Crystal & Symmetry & Functional & CIE L* & CIELAB red-green coordinate a* & CIE 1976 b* coordinate & CIELAB chroma \\
\hline
Sr3Cu2Sb4 & C2/m, no. 12 & r2SCAN+rVV10 & 73 & 4 & 1 & 4 \\
La2IrZn3 & Cm, no. 8 & r2SCAN & 78 & 4 & 0.00 & 4 \\
Sc3Pd12Zn & P4/mmm & r2SCAN & 81 & -4 & -8 & 9 \\
Ti2AuGa & P4/mmm, no. 123 & r2SCAN & 76 & -1 & 1 & 1 \\